Calculated properties

* La2Ru2Al (Cmce): DFT (r2SCAN) mean Bader charge (La) 1.17 e, mean Bader charge (Ru) -1.79 e, mean Bader charge (Al) 1.24 e
* Ba3Hf2VO9 (C2/m): r²SCAN+U mean Bader charge (Ba) 1.57 e, mean Bader charge (Hf) 2.66 e, mean Bader charge (V) 2.23 e, mean Bader charge (O) -1.36 e
* TiNb2Zn6 (P6/mmm): DFT (r2SCAN) mean Bader charge (Ti) 1.18 e, mean Bader charge (Nb) 0.86 e, mean Bader charge (Zn) -0.48 e
* Ru2Rh5Pt2 (P-1): DFT (r2SCAN) mean Bader charge (Ru) 0.27 e, mean Bader charge (Rh) 0.03 e, mean Bader charge (Pt) -0.35 e
* WMnPt6 (P4/mmm): DFT (r2SCAN) mean Bader charge (W) 1.45 e, mean Bader charge (Mn) 1.09 e, mean Bader charge (Pt) -0.42 e
* Li2Nb2OsIrGa2 (P-4m2): DFT (r2SCAN) mean Bader charge (Li) 0.83 e, mean Bader charge (Nb) 1.09 e, mean Bader charge (Os) -1.84 e, mean Bader charge (Ir) -1.98 e, mean Bader charge (Ga) -0.01 e
* Y2RuPdAl4 (Amm2): DFT (r2SCAN) mean Bader charge (Y) 1.64 e, mean Bader charge (Ru) -3.76 e, mean Bader charge (Pd) -3.18 e, mean Bader charge (Al) 0.91 e
* Y2ScNi9 (R-3m): DFT (r2SCAN) mean Bader charge (Y) 1.52 e, mean Bader charge (Sc) 1.64 e, mean Bader charge (Ni) -0.52 e
* Ca3VPd12 (P4/mmm): DFT (r2SCAN) mean Bader charge (Ca) 1.33 e, mean Bader charge (V) 1.29 e, mean Bader charge (Pd) -0.44 e
* LiInTeSe (I212121): r²SCAN+rVV10 mean Bader charge (Li) 0.88 e, mean Bader charge (In) 1.00 e, mean Bader charge (Te) -0.82 e, mean Bader charge (Se) -1.05 e
* Nb4GaSnC2 (P-6m2): DFT (r2SCAN) mean Bader charge (Nb) 1.28 e, mean Bader charge (Ga) -0.71 e, mean Bader charge (Sn) -0.65 e, mean Bader charge (C) -1.87 e
* YScSbSe (R3m): r²SCAN+rVV10 mean Bader charge (Y) 1.59 e, mean Bader charge (Sc) 1.60 e, mean Bader charge (Sb) -1.63 e, mean Bader charge (Se) -1.56 e
* SrLaMnN4 (P21/m): DFT (r2SCAN) mean Bader charge (Sr) 1.57 e, mean Bader charge (La) 1.95 e, mean Bader charge (Mn) 1.56 e, mean Bader charge (N) -1.27 e
* PdGa2Al8 (C2/m): DFT (r2SCAN) mean Bader charge (Pd) -1.92 e, mean Bader charge (Ga) -0.75 e, mean Bader charge (Al) 0.43 e
* CaRu2SiAs (I4mm): DFT (r2SCAN) mean Bader charge (Ca) 1.42 e, mean Bader charge (Ru) -0.70 e, mean Bader charge (Si) 0.51 e, mean Bader charge (As) -0.53 e
* Ca4ZnIn2 (R-3m): DFT (r2SCAN) mean Bader charge (Ca) 1.30 e, mean Bader charge (Zn) -0.96 e, mean Bader charge (In) -2.11 e
* SrPt5Au7 (Imm2): DFT (r2SCAN) mean Bader charge (Sr) 1.51 e, mean Bader charge (Pt) -0.20 e, mean Bader charge (Au) -0.08 e
* C8H10N4 (P21/c): r²SCAN+rVV10 mean Bader charge (C) 0.29 e, mean Bader charge (H) 0.29 e, mean Bader charge (N) -1.30 e
* TaCoGa5 (P4/mmm): DFT (r2SCAN) mean Bader charge (Ta) 0.84 e, mean Bader charge (Co) -0.53 e, mean Bader charge (Ga) -0.06 e
* RbSc5S8 (C2/m): DFT (r2SCAN) mean Bader charge (Rb) 0.86 e, mean Bader charge (Sc) 1.87 e, mean Bader charge (S) -1.28 e
* SrRh2Ir (R-3m): DFT (r2SCAN) mean Bader charge (Sr) 1.34 e, mean Bader charge (Rh) -0.40 e, mean Bader charge (Ir) -0.53 e
* TiTaNbMo (Imm2): DFT (r2SCAN) mean Bader charge (Ti) 1.01 e, mean Bader charge (Ta) -0.03 e, mean Bader charge (Nb) -0.01 e, mean Bader charge (Mo) -0.97 e
* MoCoNi (Imm2): DFT (r2SCAN) mean Bader charge (Mo) 0.55 e, mean Bader charge (Co) -0.21 e, mean Bader charge (Ni) -0.34 e
* Ta2Ga3 (C2/m): DFT (r2SCAN) mean Bader charge (Ta) 0.55 e, mean Bader charge (Ga) -0.36 e
* LaMgPd (Pmma): DFT (r2SCAN) mean Bader charge (La) 1.26 e, mean Bader charge (Mg) 1.00 e, mean Bader charge (Pd) -2.26 e
* YPt4ZnAl2 (R-3m): DFT (r2SCAN) mean Bader charge (Y) 1.88 e, mean Bader charge (Pt) -1.67 e, mean Bader charge (Zn) 0.67 e, mean Bader charge (Al) 2.07 e
* K3CaNp2O9 (P3m1): r²SCAN+U mean Bader charge (K) 0.86 e, mean Bader charge (Ca) 1.61 e, mean Bader charge (Np) 2.87 e, mean Bader charge (O) -1.10 e
* HgCo(SeCN)4 (I-4): DFT (r2SCAN) mean Bader charge (Hg) 0.46 e, mean Bader charge (Co) 1.43 e, mean Bader charge (C) 0.78 e, mean Bader charge (N) -1.42 e, mean Bader charge (Se) 0.16 e
* CaMgCd4 (C2/m): DFT (r2SCAN) mean Bader charge (Ca) 1.36 e, mean Bader charge (Mg) 1.40 e, mean Bader charge (Cd) -0.69 e
* VMoIrPt (Pmmm): DFT (r2SCAN) mean Bader charge (V) 1.19 e, mean Bader charge (Mo) 0.76 e, mean Bader charge (Ir) -0.90 e, mean Bader charge (Pt) -1.04 e
* BaC6 (P63/mmc): DFT (r2SCAN) mean Bader charge (Ba) 1.00 e, mean Bader charge (C) -0.17 e
* La8CoRh2Cu (P2/m): DFT (r2SCAN) mean Bader charge (La) 0.97 e, mean Bader charge (Co) -1.85 e, mean Bader charge (Rh) -2.09 e, mean Bader charge (Cu) -1.73 e